Simulation summary

According to DFT-r2SCAN, CoZr<sub>2</sub>S<sub>4</sub> (space group Cm) has a C<sub>V</sub>,m at 50 K of 30.8 J/(mol K), a C<sub>V</sub>,m at 100 K of 83.3 J/(mol K), a C<sub>V</sub>,m at 200 K of 137.9 J/(mol K), a C<sub>V</sub>,m at 298 K of 156.1 J/(mol K), a C<sub>V</sub>,m at 600 K of 169.4 J/(mol K) and a C<sub>V</sub>,m at 1000 K of 172.9 J/(mol K).
At the r2SCAN+rVV10 level, ThHTeI (space group R3m) shows a C<sub>V</sub>,m at 50 K of 39.6 J/(mol K), a C<sub>V</sub>,m at 100 K of 62.0 J/(mol K), a C<sub>V</sub>,m at 200 K of 73.2 J/(mol K), a C<sub>V</sub>,m at 298 K of 80.0 J/(mol K), a C<sub>V</sub>,m at 600 K of 91.6 J/(mol K) and a C<sub>V</sub>,m at 1000 K of 96.4 J/(mol K).
According to DFT-r2SCAN, Na<sub>3</sub>LiPb<sub>2</sub>O<sub>6</sub> (space group C2/m) has a C<sub>V</sub>,m at 50 K of 42 J/(mol K), a C<sub>V</sub>,m at 100 K of 118 J/(mol K), a C<sub>V</sub>,m at 200 K of 212 J/(mol K), a C<sub>V</sub>,m at 298 K of 252 J/(mol K), a C<sub>V</sub>,m at 600 K of 286 J/(mol K) and a C<sub>V</sub>,m at 1000 K of 294 J/(mol K).
At the r2SCAN+U level, CaZnFe(AsO<sub>4</sub>)<sub>2</sub>(O<sub>2</sub>) (space group P-1) shows a C<sub>V</sub>,m at 50 K of 46 J/(mol K), a C<sub>V</sub>,m at 100 K of 125 J/(mol K), a C<sub>V</sub>,m at 200 K of 225 J/(mol K), a C<sub>V</sub>,m at 298 K of 278 J/(mol K), a C<sub>V</sub>,m at 600 K of 340 J/(mol K) and a C<sub>V</sub>,m at 1000 K of 360 J/(mol K).
According to DFT-r2SCAN, LaSF (space group P6<sub>3</sub>/mmc) has a C<sub>V</sub>,m at 50 K of 17.7 J/(mol K), a C<sub>V</sub>,m at 100 K of 41.1 J/(mol K), a C<sub>V</sub>,m at 200 K of 61.8 J/(mol K), a C<sub>V</sub>,m at 298 K of 68.4 J/(mol K), a C<sub>V</sub>,m at 600 K of 73.2 J/(mol K) and a C<sub>V</sub>,m at 1000 K of 74.1 J/(mol K).
According to DFT-r2SCAN, LaV<sub>2</sub>Al<sub>20</sub> (space group Fd-3m) has a C<sub>V</sub>,m at 50 K of 78 J/(mol K), a C<sub>V</sub>,m at 100 K of 255 J/(mol K), a C<sub>V</sub>,m at 200 K of 446 J/(mol K), a C<sub>V</sub>,m at 298 K of 508 J/(mol K), a C<sub>V</sub>,m at 600 K of 557 J/(mol K) and a C<sub>V</sub>,m at 1000 K of 568 J/(mol K).
According to r2SCAN+rVV10, RbDyS2 (space group R-3m) has a C<sub>V</sub>,m at 50 K of 33.6 J/(mol K), a C<sub>V</sub>,m at 100 K of 64.8 J/(mol K), a C<sub>V</sub>,m at 200 K of 88.0 J/(mol K), a C<sub>V</sub>,m at 298 K of 94.0 J/(mol K), a C<sub>V</sub>,m at 600 K of 98.4 J/(mol K) and a C<sub>V</sub>,m at 1000 K of 99.2 J/(mol K).
At the DFT-r2SCAN level, CuAl<sub>2</sub>Cr<sub>3</sub>Se<sub>8</sub> (space group R3m) shows a C<sub>V</sub>,m at 50 K of 81 J/(mol K), a C<sub>V</sub>,m at 100 K of 200 J/(mol K), a C<sub>V</sub>,m at 200 K of 295 J/(mol K), a C<sub>V</sub>,m at 298 K of 322 J/(mol K), a C<sub>V</sub>,m at 600 K of 342 J/(mol K) and a C<sub>V</sub>,m at 1000 K of 347 J/(mol K).
According to r2SCAN+U, MgFe<sub>2</sub>O<sub>5</sub> (space group Cmcm) has a C<sub>V</sub>,m at 50 K of 12.8 J/(mol K), a C<sub>V</sub>,m at 100 K of 50.4 J/(mol K), a C<sub>V</sub>,m at 200 K of 116.0 J/(mol K), a C<sub>V</sub>,m at 298 K of 150.4 J/(mol K), a C<sub>V</sub>,m at 600 K of 184.8 J/(mol K) and a C<sub>V</sub>,m at 1000 K of 193.6 J/(mol K).
At the DFT-r2SCAN level, CaIrSn<sub>2</sub> (space group Cmcm) shows a C<sub>V</sub>,m at 50 K of 38.0 J/(mol K), a C<sub>V</sub>,m at 100 K of 73.6 J/(mol K), a C<sub>V</sub>,m at 200 K of 92.0 J/(mol K), a C<sub>V</sub>,m at 298 K of 96.0 J/(mol K), a C<sub>V</sub>,m at 600 K of 98.8 J/(mol K) and a C<sub>V</sub>,m at 1000 K of 99.6 J/(mol K).
At the r2SCAN+U level, Ho<sub>2</sub>NiB<sub>4</sub>O<sub>10</sub> (space group P2<sub>1</sub>/c) shows a C<sub>V</sub>,m at 50 K of 24 J/(mol K), a C<sub>V</sub>,m at 100 K of 75 J/(mol K), a C<sub>V</sub>,m at 200 K of 173 J/(mol K), a C<sub>V</sub>,m at 298 K of 248 J/(mol K), a C<sub>V</sub>,m at 600 K of 357 J/(mol K) and a C<sub>V</sub>,m at 1000 K of 396 J/(mol K).
At the r2SCAN+rVV10 level, Ba<sub>2</sub>MgSnS<sub>5</sub> (space group Cmc2<sub>1</sub>) shows a C<sub>V</sub>,m at 50 K of 70.2 J/(mol K), a C<sub>V</sub>,m at 100 K of 136.8 J/(mol K), a C<sub>V</sub>,m at 200 K of 191.7 J/(mol K), a C<sub>V</sub>,m at 298 K of 207.9 J/(mol K), a C<sub>V</sub>,m at 600 K of 220.5 J/(mol K) and a C<sub>V</sub>,m at 1000 K of 223.2 J/(mol K).
At the DFT-r2SCAN level, double perovskite LiLa<sub>2</sub>IrO<sub>6</sub> shows a C<sub>V</sub>,m at 50 K of 38 J/(mol K), a C<sub>V</sub>,m at 100 K of 89 J/(mol K), a C<sub>V</sub>,m at 200 K of 164 J/(mol K), a C<sub>V</sub>,m at 298 K of 200 J/(mol K), a C<sub>V</sub>,m at 600 K of 235 J/(mol K) and a C<sub>V</sub>,m at 1000 K of 244 J/(mol K).
According to DFT-r2SCAN, VRh<sub>3</sub> (space group Pm-3m) has a C<sub>V</sub>,m at 50 K of 20.0 J/(mol K), a C<sub>V</sub>,m at 100 K of 59.6 J/(mol K), a C<sub>V</sub>,m at 200 K of 86.8 J/(mol K), a C<sub>V</sub>,m at 298 K of 93.6 J/(mol K), a C<sub>V</sub>,m at 600 K of 98.0 J/(mol K) and a C<sub>V</sub>,m at 1000 K of 99.2 J/(mol K).
At the r2SCAN+rVV10 level, NdSBr (space group P2<sub>1</sub>/c) shows a C<sub>V</sub>,m at 50 K of 28.8 J/(mol K), a C<sub>V</sub>,m at 100 K of 51.3 J/(mol K), a C<sub>V</sub>,m at 200 K of 66.6 J/(mol K), a C<sub>V</sub>,m at 298 K of 70.8 J/(mol K), a C<sub>V</sub>,m at 600 K of 73.8 J/(mol K) and a C<sub>V</sub>,m at 1000 K of 74.4 J/(mol K).
According to DFT-r2SCAN, La2ZnTiO6 (space group P21/c) has a C<sub>V</sub>,m at 50 K of 37 J/(mol K), a C<sub>V</sub>,m at 100 K of 94 J/(mol K), a C<sub>V</sub>,m at 200 K of 169 J/(mol K), a C<sub>V</sub>,m at 298 K of 204 J/(mol K), a C<sub>V</sub>,m at 600 K of 236 J/(mol K) and a C<sub>V</sub>,m at 1000 K of 244 J/(mol K).
At the DFT-r2SCAN level, Zn<sub>3</sub>Al<sub>2</sub>S<sub>6</sub> (space group R3) shows a C<sub>V</sub>,m at 50 K of 56 J/(mol K), a C<sub>V</sub>,m at 100 K of 125 J/(mol K), a C<sub>V</sub>,m at 200 K of 207 J/(mol K), a C<sub>V</sub>,m at 298 K of 239 J/(mol K), a C<sub>V</sub>,m at 600 K of 265 J/(mol K) and a C<sub>V</sub>,m at 1000 K of 271 J/(mol K).
According to r2SCAN+U, MnB2O4 (space group C2/c) has a C<sub>V</sub>,m at 50 K of 9.1 J/(mol K), a C<sub>V</sub>,m at 100 K of 29.4 J/(mol K), a C<sub>V</sub>,m at 200 K of 66.5 J/(mol K), a C<sub>V</sub>,m at 298 K of 96.6 J/(mol K), a C<sub>V</sub>,m at 600 K of 143.5 J/(mol K) and a C<sub>V</sub>,m at 1000 K of 161.7 J/(mol K).
At the r2SCAN+rVV10 level, BaAgSb (space group P6<sub>3</sub>/mmc) shows a C<sub>V</sub>,m at 50 K of 44.1 J/(mol K), a C<sub>V</sub>,m at 100 K of 64.2 J/(mol K), a C<sub>V</sub>,m at 200 K of 71.7 J/(mol K), a C<sub>V</sub>,m at 298 K of 73.5 J/(mol K), a C<sub>V</sub>,m at 600 K of 74.4 J/(mol K) and a C<sub>V</sub>,m at 1000 K of 74.7 J/(mol K).
According to r2SCAN+U, MgVO<sub>3</sub> (space group Pnma) has a C<sub>V</sub>,m at 50 K of 8.0 J/(mol K), a C<sub>V</sub>,m at 100 K of 30.5 J/(mol K), a C<sub>V</sub>,m at 200 K of 71.0 J/(mol K), a C<sub>V</sub>,m at 298 K of 93.0 J/(mol K), a C<sub>V</sub>,m at 600 K of 115.0 J/(mol K) and a C<sub>V</sub>,m at 1000 K of 121.0 J/(mol K).
According to r2SCAN+U, double perovskite La<sub>2</sub>CoTiO<sub>6</sub> has a C<sub>V</sub>,m at 50 K of 34 J/(mol K), a C<sub>V</sub>,m at 100 K of 90 J/(mol K), a C<sub>V</sub>,m at 200 K of 166 J/(mol K), a C<sub>V</sub>,m at 298 K of 202 J/(mol K), a C<sub>V</sub>,m at 600 K of 236 J/(mol K) and a C<sub>V</sub>,m at 1000 K of 244 J/(mol K).
According to DFT-r2SCAN, CuScOS (space group R-3m) has a C<sub>V</sub>,m at 50 K of 17.2 J/(mol K), a C<sub>V</sub>,m at 100 K of 43.2 J/(mol K), a C<sub>V</sub>,m at 200 K of 74.0 J/(mol K), a C<sub>V</sub>,m at 298 K of 86.0 J/(mol K), a C<sub>V</sub>,m at 600 K of 96.0 J/(mol K) and a C<sub>V</sub>,m at 1000 K of 98.4 J/(mol K).
At the DFT-r2SCAN level, RbZn(HSeO<sub>3</sub>)<sub>2</sub>Cl (space group P2/c) shows a C<sub>V</sub>,m at 50 K of 72 J/(mol K), a C<sub>V</sub>,m at 100 K of 130 J/(mol K), a C<sub>V</sub>,m at 200 K of 194 J/(mol K), a C<sub>V</sub>,m at 298 K of 230 J/(mol K), a C<sub>V</sub>,m at 600 K of 278 J/(mol K) and a C<sub>V</sub>,m at 1000 K of 299 J/(mol K).
At the r2SCAN+rVV10 level, BiS<sub>2</sub> (space group C2/m) shows a C<sub>V</sub>,m at 50 K of 25.5 J/(mol K), a C<sub>V</sub>,m at 100 K of 46.8 J/(mol K), a C<sub>V</sub>,m at 200 K of 63.9 J/(mol K), a C<sub>V</sub>,m at 298 K of 69.3 J/(mol K), a C<sub>V</sub>,m at 600 K of 73.5 J/(mol K) and a C<sub>V</sub>,m at 1000 K of 74.4 J/(mol K).